DFT results

compound  space group  method  result
Na2H2Se  No. 15  HSE06 hybrid DFT  calculated direct gap E_g^dir 4.31 eV; calculated E_g^SOC 4.12 eV
Ge3Te2Se  No. 156  HSE06+SOC  Seebeck coefficient at zero doping and T = 600 K -140 μV/K; Seebeck coefficient at zero doping and T = 900 K -121 μV/K